1. ScPO4 in Cmcm: r2SCAN bulk modulus K 103 GPa